First-principles data

PBEsol+DMFT at 600 K with a fixed double counting, paramagnetic predicts that tetragonal ZnNi2Co (space group #139) (double counting: fixed, kelvin: 600) has a paramagnetic DMFT band gap of 0.0 eV, a DMFT mass renormalization of 3.30, a γ_DMFT per f.u. of 106.8 mJ/(mol K²), a largest persistent on-site moment along one axis in the paramagnetic DMFT solution of 1.20 μ_B and a highest DMFT-calculated instantaneous local moment along the quantization axis of 1.69 μ_B.
PBEsol+DMFT at 600 K with a fixed double counting, paramagnetic predicts that orthorhombic AlCr4LiC2 (space group #51) (double counting: fixed, bands: pbesol, kelvin: 600) has a paramagnetic DMFT band gap of 0.0 eV, a DMFT mass renormalization of 1.56, a γ_DMFT per f.u. of 33.9 mJ/(mol K²), a largest persistent on-site moment along one axis in the paramagnetic DMFT solution of 0.64 μ_B and a highest DMFT-calculated instantaneous local moment along the quantization axis of 2.12 μ_B.